DFT results

We ran BEEF-vdW on Ag₂CdSTe (P3m1) and found that its cell volume V (Z = 1) is 130.4 Å³ and its volume per atom is 26.07 Å³. We ran DFT (r2SCAN) on BaNiSn₂Ge (I4mm) and found that its cell volume is 237.0 Å³ and its number of atoms in the cell is 10.